{"compound": "C22H30N2O12", "space_group": "P-1", "method": "r2SCAN+rVV10", "bulk modulus B0 [GPa]": 20}
{"compound": "LuCuO3", "space_group": "Pnma", "system": "(100) facet", "method": "r2SCAN+U+rVV10", "E_surf [J/m2]": 1.46}
{"compound": "Ag2GeS3", "space_group": "Cc", "system": "vacancy on the S sublattice (V_S)", "method": "the study of a defect in DD-RSH-CAM (with r2SCAN+rVV10's lattice and size correction)", "acceptor charge transition level (CTL) of the defect above EV in DD-RSH-CAM [eV]": 2.41, "ΔE between deepest V_anion level and nearest band edge (DD-RSH-CAM) [eV]": 0.16}
{"compound": "RbSr2Cr2F11", "space_group": "I4/mmm", "method": "r2SCAN+U", "Curie-Weiss temperature θCW [K]": -47}
{"compound": "Y3Cu7Zn2", "space_group": "R-3m", "method": "r2SCAN meta-GGA", "DOS at the Fermi level [per eV per atom]": 0.54}
{"compound": "Cu3TiTe4", "space_group": "P-42m", "method": "r2SCAN+rVV10", "ρ_calc [g/cc]": 6.18, "E_coh per atom [eV per atom]": 3.73, "DOS at the Fermi level [per eV per atom]": 0.766}
{"compound": "Ca2YbSb2", "space_group": "P-3m1", "method": "r2SCAN+rVV10", "energy above the ground-state hull [meV/atom]": 87, "E_coh per atom [eV per atom]": 3.60, "ρ_calc [g/cc]": 5.06, "formation energy per atom including spin-orbit coupling [eV per atom]": -1.128}
{"compound": "BaPt(AsO4)2", "space_group": "P-3", "method": "r2SCAN meta-GGA", "energy above the ground-state hull [meV/atom]": 26, "E_coh per atom [eV per atom]": 4.58, "ρ_calc [g/cc]": 6.02, "formation energy per atom including spin-orbit coupling [eV per atom]": -1.575}
{"compound": "amorphous Al50Si50 oxynitride with 35% N", "method": "r2SCAN meta-GGA", "remark": "a learned potential made the glass", "dielectric constant κ (static)": 7.68}
{"compound": "Ta5Cr", "space_group": "Cmmm", "method": "HISS+SOC", "calculated band gap [eV]": 0.00}
{"compound": "ZnTaO3F", "space_group": "P-1", "system": "O on the F site (O_F)", "method": "r2SCAN with HSE06 band edges", "remark": "further charges may be stable", "FWHM at room temperature of the luminescence from electron capture by a centre of charge 0 [eV]": 0.73}
{"compound": "amorphous Ta0.83Al0.17O2.33", "method": "r2SCAN+rVV10", "remark": "a learned potential made the glass", "density d [g/cc]": 6.96}
{"compound": "U2Mo3Ge4", "space_group": "P2_1/c", "method": "r2SCAN meta-GGA", "saturation magnetic polarisation Js [T]": 0.32, "spin polarization P at the Fermi energy [%]": 20}
{"compound": "ScCuAl5", "space_group": "P4/mmm", "method": "r2SCAN meta-GGA", "3d-projected electron count per Sc site in the occupied bands": 2.2, "normalized first moment of the occupied Sc 3d projected density of states about EF [eV]": -2.36, "3d-projected electron count per Cu site in the occupied bands": 9.7, "normalized first moment of the occupied Cu 3d projected density of states about EF [eV]": -4.84, "3p-projected electron count per Al site in the occupied bands": 2.2, "normalized first moment of the occupied Al 3p projected density of states about EF [eV]": -3.97}
{"compound": "PbSiC", "space_group": "Imm2", "method": "HSE06 hybrid DFT", "remark": "doubtful: the k-mesh, or the interpolation on it, may be too coarse; without LO-TO splitting", "highest optical phonon frequency at Γ [cm⁻¹]": 573}
{"compound": "Tl8Pb", "space_group": "I4/mmm", "method": "r2SCAN meta-GGA", "Fermi-level DOS including spin-orbit effects [per eV per atom]": 0.40}